First-principles data

- GME-type SiO2 at 250 K and 2.5 bar: PBE-D3(BJ) framework energy above the quartz analogue 13.7 kJ/mol per T
- CAN-type AlPO4 at 360 K and 3.7 bar: PBE-D3(BJ) framework energy above the quartz analogue 10.4 kJ/mol per T